Formula  Symmetry  Method  Result
ordered CaNi2As0.5P1.5  No. 115  r2SCAN  volume of the unit cell 147.7 Å³; number of atoms in the cell 10; volume per atom 14.77 Å³
Ba6S5Te  No. 12  HSE06  unit-cell volume 831.2 Å³; number of formula units Z 2